{"formula": "L12 FePd3", "sg": "Pm-3m", "case": "Rh substituting for Pd, 1 in 24", "xc": "BLYP", "density of states within about 0.4 eV of the Fermi level [states/eV per atom]": 1.048, "spin polarisation near the Fermi level [%]": -52.48, "largest spin moment on one atom [μB]": 3.148}
{"formula": "TiRu₂Ge", "sg": "#225", "xc": "r²SCAN", "vibrational free energy (50 K) [meV/atom]": 39, "vibrational free energy (100 K) [meV/atom]": 37, "vibrational free energy (200 K) [meV/atom]": 24, "vibrational free energy (298 K) [meV/atom]": 1, "vibrational free energy (600 K) [meV/atom]": -112, "vibrational free energy (1000 K) [meV/atom]": -321}
{"formula": "ErCu4Ge2", "sg": "P42/mnm", "xc": "r²SCAN", "remark": "4f moments left out", "net moment [μB/atom]": 0.00}
{"formula": "MoPbBr₆", "sg": "#12", "xc": "r2SCAN+U+rVV10", "energy above hull [meV/atom]": 92, "density [g/cm³]": 4.91, "formation energy with spin-orbit coupling [eV/atom]": -0.720}
{"formula": "MnCr₅", "sg": "#12", "xc": "PBEsol", "theoretical band gap [eV]": 0.00}
{"formula": "C₈H₁₇Cl₄N₃O₄Sn", "sg": "#46", "xc": "r2SCAN+rVV10", "mean Bader charge (N) [e]": -1.15, "mean Bader charge (H) [e]": 0.21, "mean Bader charge (Sn) [e]": 2.31, "mean Bader charge (C) [e]": 0.64, "mean Bader charge (O) [e]": -1.25, "mean Bader charge (Cl) [e]": -0.65}
{"formula": "non-crystalline (Ta₂O₅)₀.₃₈₉(TiO₂)₀.₆₁₁", "xc": "r2SCAN+rVV10", "remark": "a learned potential made the glass", "electronic dielectric constant": 4.79, "static dielectric constant": 23.8}
{"formula": "Sn₄S₂SeTe", "sg": "#8", "xc": "PET-OMAD-S (machine-learned potential)", "lowest optical phonon at the zone centre (negative if imaginary) [cm⁻¹]": 13.41}
{"formula": "CrW5Os2S8", "sg": "P1", "xc": "r²SCAN", "volume [Å³/atom]": 15.8}
{"formula": "Sn₂Pd₃Sr", "sg": "#191", "xc": "r²SCAN", "resistivity times mean free path along worst axis [×10⁻¹⁶ Ω m²]": 21.6}
{"formula": "Ag₄Au(101) surface", "sg": "#139", "case": "8.5 Å thick layer", "xc": "r²SCAN", "surface energy [J/m2]": 1.07}
{"formula": "GaCdAsS", "sg": "#160", "case": "300 K", "xc": "r²SCAN", "lattice thermal conductivity (a) [W/(m K)]": 15, "lattice thermal conductivity (b) [W/(m K)]": 15, "lattice thermal conductivity (c) [W/(m K)]": 12}